Calculated properties

compound  space group  case  method  remark  result
CdK2Cl4  Pbam  -  r2SCAN+rVV10 shifted to the HSE06 gap  -  n_a(589 nm) 1.69; refractive index at 589 nm for light polarized along b 1.70; index of refraction along c at a wavelength of 589 nm 1.70
orthorhombic strontium metaplumbate  -  (001) surface, outermost layer 2 O, subsurface O, from the bulk band edges  DFT-HSE06  -  surface electron affinity χ 5.23 eV
Rh5Y2GeB2  P4/mbm  -  DFT-r2SCAN  -  reflectivity at 450 nm 46 %; reflectivity at 550 nm 49 %; reflectivity at 633 nm 47 %; reflectivity at 650 nm 47 %
monoclinic aluminum orthoniobate  -  under biaxial strain of -1% in the (001) plane  HSE06+BSE  -  binding energy of the first direct exciton 1.009 eV; energy of the first bright exciton 4.466 eV; index of refraction n at a wavelength of 589 nm accounting for electron-hole attraction 2.078
HfGeBi  P4/nmm  -  DFT-r2SCAN  -  total magnetic moment per atom 0.00 μ_B/atom
ordered Hg0.5Cd0.5Se  P3m1  p-type carriers  r2SCAN with spin–orbit coupling  The undoped crystal's own electrons and holes change the coefficient by 10 μV/K or more up to 10¹⁹ per cm³ at 300 K, up to 10¹⁹ at 600 K and up to 10²⁰ at 900 K, and the second set's often at heavier doping and lower temperature too. Those values, of which some even have their sign reversed, hang on the gap, and on giving electrons and holes the same relaxation time. r2SCAN usually makes a gap too narrow. HSE06 gives these bands a gap of 0.47 eV  (S²σ/τ)_max at T = 300 K 5.2 ×10¹⁰ W/(m K² s); (S²σ/τ)_max at T = 600 K 19 ×10¹⁰ W/(m K² s); (S²σ/τ)_max at T = 900 K 37 ×10¹⁰ W/(m K² s)
MgZnS2  I-42d  -  DFT-r2SCAN  -  minimum Zn–S interatomic distance 2.35 Å; minimum Mg–S interatomic distance 2.44 Å
ZnNi3O7  R-3  -  r2SCAN+U  -  dω_max/dP 4.0 cm-1/GPa; Grüneisen parameter γ_i of the highest-wavenumber mode 0.59; lowest Grüneisen parameter among modes from 50 cm-1 upward 0.0; K_0 105 GPa
CuAgIn2Te4  Pm  1 + 1 superlattice  DFT-HSE06  -  formation energy per atom -0.36 eV per atom
V2CoRh5  Pbam  -  DFT-r2SCAN  -  V 3d partial density of states at the Fermi level per eV per V atom 0.50; Co 3d partial density of states at the Fermi level per eV per Co atom 0.67; Rh 4d partial density of states at the Fermi level per eV per Rh atom 0.45
Ni4La7Sb3Te6  P31m  -  r2SCAN+rVV10  -  formation energy per atom -1.29 eV per atom
AlBa2SbSe5  Cmc2_1  Se monovacancy, 4a position (0, 0.29, 0.01), optimal growth conditions for forming this defect  r2SCAN+rVV10 with HSE06 band edges  further charges may be stable  energy of formation for net charge +2 with the electron chemical potential at the VBM -0.21 eV; energy of formation for net charge +1 with the electron chemical potential at the VBM 0.88 eV; energy of formation for net charge 0 with the electron chemical potential at the VBM 1.81 eV